crystal	symmetry	system	method	remark	result	experiment
PtBa2H6	Cmce, orthorhombic	evaluated at temperature T = 300 K	r²SCAN	-	κ_lat 2.7 W/(m·K); isotope-pure lattice thermal conductivity (LTC) 2.7 W/(m·K); lattice thermal conductivity κ_L for 100 nm grains 2.1 W/(m·K); lattice thermal diffusivity (D_lat) 1.7 mm²/s; isochoric heat capacity per unit volume 1.54 MJ/(m³ K)	-
α-W (110) on top of PdTe2 (0001)	-	-	r²SCAN+rVV10	-	ideal work of separation 2.45 J/m²; minimum interfacial distance 2.67 Å; work function of W minus that of PdTe2 0.0864 eV	-
MnCa2I6	-	neutral iodine vacancy in a sheet, 36-site supercell	HISS	doubtful	electron affinity χ 2.6 eV	-
SnNiEr	Pnma, orthorhombic	-	r²SCAN	-	plasma frequency 3.63 eV; Fermi velocity v_F (rms) 4.49 ×10⁵ m/s; resistivity–mean free path product (ρλ) 17.6 ×10⁻¹⁶ Ω m²; ω_p,min 3.24 eV; largest intraband plasma frequency 4.31 eV; best-axis ρλ 12.2 ×10⁻¹⁶ Ω m²	-
Rh2Sc7Te2	Imm2, orthorhombic	-	r²SCAN	-	average Sc Bader charge 1.35 e; average Rh Bader charge -3.06 e; average Te Bader charge -1.66 e	-
Sn2Cs3I2Cl5	I4/mmm, tetragonal	-	r²SCAN+rVV10	has imaginary modes; without LO-TO splitting	top zone-centre optical mode 195 1/cm	-
orthorhombic Co2Si	-	-	HSE	-	computed E_g 0.0 eV	band gap = 0 eV (metallic, no gap)
Pd5Hg	C2/m	-	LDA	-	incompressibility 204 GPa	-